First-principles data

r2SCAN meta-GGA run on Hf4CoGa in I422 finished: Hf 5d orbital occupancy per atom = 3.0, normalized first moment of the occupied Hf 5d projected density of states about E_F = -1.58 eV, Co 3d orbital occupancy per atom = 7.8, normalized first moment of the occupied Co 3d projected density of states about E_F = -2.06 eV, Ga 4s orbital occupancy per atom = 1.1, normalized first moment of the occupied Ga 4s projected density of states about E_F = -7.12 eV
r2SCAN with HSE06 band edges run on β-silicon nitride, point defect Mn_i finished: number of singly occupied orbitals in the +2 charge state = 5, number of singly occupied orbitals in the +1 charge state = 4, number of singly occupied orbitals in the 0 charge state = 3, number of singly occupied orbitals in the -3 charge state = 2
r2SCAN+U run on BaCaFeF7 in P2/c, (111) face, top layer F, then 3 F, from the bulk band edges finished: E_vac − E_CBM = 4.4 eV
r2SCAN meta-GGA run on KNaTeO3·3H2O in P31c finished: Kurtz–Perry effective second-harmonic generation coefficient d_KP = 0.39 pm/V, maximum SHG coefficient d for parallel pump and harmonic polarizations = 0.74 pm/V, Miller coefficient = 0.092 pm/V
r2SCAN+rVV10 run on Ge30Sb10Se60 glass (at.%) (remark: a learned potential made the glass) finished: density = 4.650 g cm⁻³, Young's modulus = 20.182 GPa, mean coordination number = 2.703, average distance between bonded atoms = 2.461 Å, formation energy = -0.181 eV/atom
r2SCAN shifted to the HSE06 gap run on RbTaB2O6 in Pmn21 finished: threshold energy for direct absorption of 1 per micrometer = 5.80 eV, calculated onset energy in excess of the band gap E_g = 0.64 eV, threshold energy for direct absorption of 10 per micrometer = 6.10 eV, 589 nm absorption coefficient due to k-conserving transitions = 0.00 per μm, η_max of an ideal 0.5 μm thick solar cell (direct transitions only) = 0.0 %
DFT-LDA run on NaH3N3C3O3Cl in R3m, -2.25% (0001) biaxial strain finished: mean in-plane stress σ_∥ (positive = tensile) = -1.574 GPa
r2SCAN meta-GGA run on W6Mo2Cr in Fmmm finished: formation enthalpy = 0.1 eV/atom
r2SCAN meta-GGA run on LaRhBi in P-62m finished: La-site V_zz = -2.33 ×10²¹ V/m², lanthanum electric field gradient (EFG) asymmetry parameter = 0.46, magnitude of C_Q(La) = 11.6 MHz, maximum lanthanum nuclear quadrupole resonance (NQR) frequency = 2.43 MHz, Bi-site V_zz = 26.2 ×10²¹ V/m², bismuth electric field gradient (EFG) asymmetry parameter = 0.34
r2SCAN with spin–orbit coupling run on Ir2ZnB2 in I4/mmm (remark: The undoped crystal's own electrons and holes change the coefficient by 10 μV/K or more up to 10²¹ per cm³ at 300 K, up to 10²¹ at 600 K and up to 10²¹ at 900 K, and the second set's often at heavier doping and lower temperature too. Those values hang on the overlap, and on giving electrons and holes the same relaxation time. r2SCAN can close a real gap. HSE06 gives these bands no gap) finished: undoped a-axis Seebeck coefficient at room temperature = 11 μV/K, undoped a-axis Seebeck coefficient at 600 K = 14 μV/K, undoped a-axis Seebeck coefficient at 900 K = 15 μV/K, intrinsic c-axis thermopower at room temperature = -35 μV/K, intrinsic c-axis thermopower at 600 K = -82 μV/K, intrinsic c-axis thermopower at 900 K = -119 μV/K
r2SCAN meta-GGA run on CaGa2Al2 in P4/nmm finished: shortest Ga–Al bond length = 2.48 Å, shortest Ca–Al bond length = 3.28 Å
HSE06 hybrid DFT run on Sr2NiTeO6 in I4/m finished: ε_∞ = 3.80, refraction index = 1.95, optical anisotropy Δn = 0.016, normal-incidence reflectance below the band gap = 0.104, electronic polarizability = 14.3 Å³ per formula unit
r2SCAN+rVV10 run on bilayer SnF4 (remark: this method failed a lab check: normal stiffness) finished: normal stiffness per unit area = 150 GPa/nm
r2SCAN meta-GGA run on ordered Pd7Sb0.5As0.5 in Amm2 finished: formation enthalpy = -0.2 eV/atom
r2SCAN+rVV10 run on Re(0001) (P63/mmc)/AlN(11-20) (P63mc) finished: shortest interfacial contact distance = 2.11 Å, interface dipole potential step ΔV = 0.770 eV
r2SCAN+U run on CoGeAsO6 in C2/c finished: E_hull = 79 meV per atom, density = 5.83 g cm⁻³
r2SCAN+rVV10 and r2SCAN run on Ba2SiSe5 in Cm finished: frequency ω of the strongest infrared-active mode = 464 cm-1, infrared intensity I_IR of the strongest IR-active phonon = 286 km/mol, total infrared intensity = 1387 km/mol, maximum polar LO phonon wavenumber = 476 cm-1
r2SCAN with spin–orbit coupling run on BiTa3O9 in P21/m, mobile electrons finished: (PF/τ)_max (300 K) = 8.2 ×10¹⁰ W/(m K² s), (PF/τ)_max (600 K) = 11 ×10¹⁰ W/(m K² s), (PF/τ)_max (900 K) = 13 ×10¹⁰ W/(m K² s)
r2SCAN meta-GGA run on ZrCo4Rh in F-43m finished: shear modulus μ = 76.3 GPa, Young's modulus = 203 GPa, Poisson's ratio = 0.33, density = 9.21 g cm⁻³, bulk modulus = 203 GPa, Ranganathan–Ostoja-Starzewski anisotropy index = 0.00
r2SCAN meta-GGA run on T2-MgAl2C2 in P-3m1, (0001) face, top layer Al, then C, from the bulk band edges finished: surface ionization potential = 3.8 eV
r2SCAN meta-GGA run on Nb3VS6 in P6322 finished: maximum spin moment within an atomic sphere = 1.80 μ_B, average spin splitting in the highest 1 eV of occupied states = 0.004 eV, average spin splitting in the lowest 1 eV of unoccupied states = 0.007 eV, maximum spin polarisation of the current = 0.0 %, relative energy of the lowest-lying non-altermagnetic spin structure (lowest altermagnet taken as zero) = 1.4 meV per magnetic atom
r2SCAN+U+rVV10 shifted to the HSE06 gap run on VHBr4 in C2/c finished: n(589 nm) at 23° from c = 2.02, refractive index along the b axis at 589 nm = 2.02, index of refraction at 589 nm along a principal axis tilted 21° from a = 2.23
r2SCAN+rVV10 run on Ge31Si22Te30Se17 glass (at.%) (remark: a learned potential made the glass) finished: density = 4.492 g cm⁻³, Young's modulus = 29.566 GPa, mean coordination number = 3.070, average distance between bonded atoms = 2.499 Å, formation energy = -0.023 eV/atom
r2SCAN meta-GGA run on ScVIr2Sb2 in Pmn21, 121Sb Mössbauer spectrum finished: average isomer shift relative to InSb = 2.68 mm/s
r2SCAN and r2SCAN+rVV10 run on CaMg2Sb2 in P-3m1 finished: static dielectric constant = 15
r2SCAN meta-GGA run on Co7Ni in Fm-3m (remark: doubtful: it includes the strain energy of another functional's geometry) finished: formation enthalpy = 0.0 eV/atom
r2SCAN meta-GGA run on ordered Sc0.5Al0.5N in Pna21 finished: d_h = 14.2 pC/N, algebraically smallest principal piezoelectric strain constant under a polar-axis field = -19.5 pC/N, maximum shear piezoelectric coefficient = 51.8 pC/N, maximum thickness-shear electromechanical coupling coefficient k² = 40.6 %
r2SCAN meta-GGA run on TiNiAuZn in F-43m finished: real permittivity ε′ at 633 nm = 3.3, imaginary dielectric function ε_2(633 nm) = 21
GGA-PBEsol run on In3B4 in P-3m1 finished: net magnetization = 0.0 Bohr magnetons per atom
r2SCAN+rVV10 run on LaSn3S6 in P21/m finished: average QTAIM atomic volume of La = 20.2 Å^3, average QTAIM atomic volume of Sn = 18.3 Å^3, average QTAIM atomic volume of S = 27.2 Å^3
HSE06 hybrid DFT run on NaMg4Bi3 in R-3m finished: calculated minimum direct band gap = 0.50 eV, calculated fundamental gap including spin–orbit effects = 0.00 eV
r2SCAN+SOC run on orthorhombic PtSi in Pnma, -2% uniaxial strain along [001] finished: density of states N(E) averaged over approximately E_F ± 0.2 eV = 0.222 states/eV per atom, strain energy = 4.098 meV per atom, tension-positive uniaxial stress = -4.395 GPa